Calculated properties

YSc2N3 (Cmcm)
functional: RS-DDH
calculated widest gap near the Fermi level: 1.583 eV
calculated gap between filled and empty levels: 1.583 eV